First-principles data

At the HSE level, CaYMn₂O₆ (space group Pmn2₁, orthorhombic) shows a calculated gap of one spin of 4.63 eV.
According to HSE, BaSr₂S₃ (space group P3̄m1, trigonal) has a volume of 29.2 Å³ per atom.
According to r²SCAN with spin–orbit coupling, electrons in BaZrWO6 (space group P-31c) has a Seebeck coefficient at 300 K (doping 1e+18 per cm³) of -718 μV/K, a Seebeck coefficient at 300 K (doping 1e+19 per cm³) of -520 μV/K, a Seebeck coefficient at 300 K (doping 1e+20 per cm³) of -322 μV/K and a Seebeck coefficient at 300 K (doping 1e+21 per cm³) of -127 μV/K.
According to r²SCAN, Sc₂Sn₅ (space group Pmmn, orthorhombic) has a density of 6.71 g/cm³, an energy above competing phases of 14 meV/atom, a cohesive energy of 3.87 eV/atom and a states at Fermi level of 0.39 per eV per atom.
At the DD-RSH-CAM level, a C atom occupying a P lattice site (C_P) in Ba₂CaAl₂P₄ (space group C2/m, monoclinic) (4i position, fractional coordinates 0.21, 0, 0.17) shows a transition level above valence band (0/-1) of 0.04 eV and a transition level below conduction band (0/-1) of 1.08 eV.
According to r²SCAN, Sc₄CuC₂Sb (space group P6̄m2, hexagonal) has an absorption of a small sphere in water (400 to 700 nm) of 17 μm²/μm³ and an absorption of a small sphere in water (700 to 1350 nm) of 6.9 μm²/μm³.
At the r²SCAN level, AgCrTeO₆ (space group Cc, monoclinic) (600 K) shows a frequency below which heat is carried in 100 nm grains (50%) of 71 cm-1 and a frequency below which heat is carried in 100 nm grains (90%) of 200 cm-1.
According to r²SCAN, Ga-1212 (Sr₂PrCu₂GaO₇) has a hole mass (along b) of 0.34 m_e and a hole mass (along c) of 0.52 m_e.
According to r²SCAN, against HSE06's band edges, a Zr atom occupying a Nb lattice site (Zr_Nb) in tetragonal DyNbO₄ (remark: 4f levels left out) has a defect's donor level, below the conduction-band bottom of 4.59 eV, a defect's deepest level, from the nearer band edge of 0.97 eV and a defect's acceptor level, above the valence-band top of 0.97 eV.
According to r²SCAN+U, Ba₄CaU₃O₁₂ (space group C2/m, monoclinic) has a magnetisation of 0.14 T.
According to r²SCAN+rVV10 with HSE06 band edges, a film of CaSnO₃(011̄2) (R3̄) on Pr₂O₂S(011̄1) (P3̄m1) (remark: 4f levels left out) has a valence offset (film less substrate) of -1.39 eV and a conduction offset (film less substrate) of -0.465 eV.
According to r²SCAN, BaPd₃Sn₂ (space group P6/mmm, hexagonal) has a nearest neighbours (Pd–Sn) of 2.72 Å and a nearest neighbours (Ba–Sn) of 3.57 Å.
According to r²SCAN+rVV10, SrNiBi₃ (space group Pmn2₁, orthorhombic) has a states at Fermi level with spin-orbit coupling of 0.52 per eV per atom.
At the r²SCAN level, Ca₂Pd₃InGe₄ (space group P4̄m2, tetragonal) shows a plasma frequency of 4.99 eV, a rms Fermi velocity of 6.66 ×10⁵ m/s, a resistivity times mean free path of 13.7 ×10⁻¹⁶ Ω m², a lowest plasma frequency of 3.94 eV, a highest plasma frequency of 5.44 eV and a resistivity times mean free path along best axis of 11.6 ×10⁻¹⁶ Ω m².
According to r²SCAN+U, at the ground state's structure, Na₂TlGdCl₆ (space group P2₁, monoclinic) has an estimated depth of Ce³⁺'s 5d level below the conduction band of 1.00 eV.
According to HSE, electrons in HoNbO4 (space group C2/c) has a Seebeck coefficient at 300 K (doping 1e+18 per cm³) of -663 μV/K, a Seebeck coefficient at 300 K (doping 1e+19 per cm³) of -465 μV/K, a Seebeck coefficient at 300 K (doping 1e+20 per cm³) of -271 μV/K and a Seebeck coefficient at 300 K (doping 1e+21 per cm³) of -110 μV/K.